CaCu2In in Pmma, (001) surface, 7.2 Å film
functional: PET-OMat-S (machine-learned potential)
surface energy per unit area: 0.6 J/m2

LaAuOSe(111) slab in Cmme, no. 67, top layer a half-occupied layer of Au, then La
functional: r2SCAN meta-GGA
surface energy per unit area: 0.8 J/m2

Co2GeSe in Pmn21, (011) surface
functional: r2SCAN+rVV10
surface energy per unit area: 1.2 J/m2

orthorhombic dimanganese boride(013) slab
functional: r2SCAN meta-GGA
surface energy per unit area: 2.6 J/m2

Sr₃Zr₂O₇(101) slab in I4/mmm, no. 139
functional: r2SCAN meta-GGA
remark: perhaps lowered by a distortion
surface energy per unit area: 1.0 J/m2

MoRh2Zn in P4/mmm, (110) surface, 3.9 Å film
functional: r2SCAN+rVV10
remark: doubtful: it includes the strain energy of another functional's geometry
surface energy per unit area: 2.7 J/m2

CaLaCo₂H₆(221) slab in Fm3̄m, no. 225
functional: r2SCAN meta-GGA
surface energy per unit area: 0.7 J/m2

Zr₂Co₂In(001) slab in P4/mbm, no. 127
functional: r2SCAN meta-GGA
surface energy per unit area: 1.8 J/m2

Sc3Zn4Si2 in P-62m, (10-10) surface, 16.7 Å film
functional: HSE06 hybrid DFT
remark: doubtful: it includes the strain energy of another functional's geometry
surface energy per unit area: 1.6 J/m2

trirutile nickel tantalate(100) slab, top layer 3 O, then NiTa₂
functional: r2SCAN+U
surface energy per unit area: 1.3 J/m2

HfWRe₂N₆(203) slab in Cmcm, no. 63
functional: r2SCAN meta-GGA
remark: may be polar
surface energy per unit area: 2.5 J/m2

Hf₂TaW₃(011̄2) slab in P3̄m1, no. 164
functional: r2SCAN meta-GGA
surface energy per unit area: 2.5 J/m2

Bi₂AsS₂(010) slab in C2/m, no. 12, 4.0 Å thin film
functional: DFT-LDA
remark: doubtful: it includes the strain energy of another functional's geometry
surface energy per unit area: 0.6 J/m2

CaScSe₂(110) slab in P4/mmm, no. 123, 5.6 Å thin film
functional: MACE-MPA-0 (machine-learned potential)
surface energy per unit area: 0.3 J/m2

Hf₈O₁₅(001) slab in P1, no. 1
functional: r2SCAN meta-GGA
surface energy per unit area: 1.2 J/m2

Mg₂LaPd₂(100) slab in I4/mmm, no. 139, 6.2 Å thin film
functional: DFT (PBEsol)
surface energy per unit area: 1.1 J/m2

Th₃IrO₄H₄(104) slab in P4/mmm, no. 123
functional: r2SCAN+rVV10
surface energy per unit area: 1.1 J/m2

YNiGa(101) slab in Pnma, no. 62, spin-paired calculation
functional: r2SCAN+rVV10
surface energy per unit area: 1.4 J/m2

TlCuTiTe3 in P21/m, (101) surface
functional: r2SCAN meta-GGA
surface energy per unit area: 0.3 J/m2

CsCuGeSe₃(100) slab in P4cc, no. 103
functional: r2SCAN meta-GGA
surface energy per unit area: 0.1 J/m2

rock-salt lead monoselenide(100) slab in Fm3̄m, no. 225
functional: r2SCAN+rVV10
surface energy per unit area: 0.4 J/m2

Ba₂BiIrO₆(101̄1) slab in R3̄, no. 148
functional: r2SCAN meta-GGA
surface energy per unit area: 0.6 J/m2

La₃Pd₃Al(021) slab in Cmcm, no. 63
functional: r2SCAN meta-GGA
surface energy per unit area: 1.0 J/m2

monoclinic Ba₂BiTaO₆(311̄) slab
functional: r2SCAN+rVV10
surface energy per unit area: 0.8 J/m2